Simulation summary

1. Nb5Ti5Ge6 [No. 174]: PBEsol unit-cell volume 257.9 Å³, number of formula units Z 1, volume per atom 16.12 Å³
2. Zr2Se3S [Cm]: PBE+D3(BJ) unit-cell volume 285.2 Å³, number of formula units Z 2
3. AlIn2YN4 [No. 139]: r2SCAN unit cell volume (16 atoms) 195.6 Å³
4. Al2Ti6C [No. 189]: r2SCAN+SOC cell volume 135.3 Å³, number of atoms in the cell 9, volume per atom 15.03 Å³
5. VReS3Te [No. 31]: MACE-MPA-0+D3(BJ) (machine-learned potential) volume of the unit cell (12 atoms) 229.5 Å³
6. Fe3Se4S2 [No. 6]: r2SCAN conventional cell volume (Z = 2) 278.8 Å³
7. UHgI6 [No. 2]: r2SCAN+rVV10 unit cell volume 336.2 Å³, number of formula units Z 1, volume per atom 42.03 Å³
8. Mg2SeTe [R3m]: vdW-DF-cx unit cell volume (hexagonal axes) 367.2 Å³, number of formula units Z 3